Computed values

[rev-vdW-DF2] hexagonal LaPtZn (P-6m2): density of states within about 0.2 eV of the Fermi energy = 0.621 states/eV per atom, average v_F = 4.906 10⁵ m/s, shear modulus (VRH average) = 15.26 GPa, Young's modulus (Voigt–Reuss–Hill average) = 43.26 GPa, single-crystal elastic constant C11 = 129.6 GPa, single-crystal elastic constant C12 = 116.5 GPa
[DFT (LDA)] hexagonal Mg₇Zn (P-6m2), uniaxially strained by -0.5% along [1-100] (remark: doubtful): density of states within about 0.2 eV of the Fermi energy = 0.297 states/eV per atom
[DFT (LDA)] tetragonal Pd₄Cu₅(110) surface (I4/mmm), film 11.3 angstroms in thickness: density of states within about 0.2 eV of the Fermi energy = 0.644 states/eV per atom
[DFT (r2SCAN)] monoclinic RhAl₃ (C2/c): density of states within about 0.2 eV of the Fermi energy = 0.364 states/eV per atom